| crystal | symmetry | method | valence spin splitting [meV] | conduction spin splitting [meV] | conduction spin splitting coefficient α [eV Å] |
|---|---|---|---|---|---|
| Bi2KRbS4 | C2, no. 5 | r²SCAN with spin–orbit coupling | 1 | 16 | 0.14 |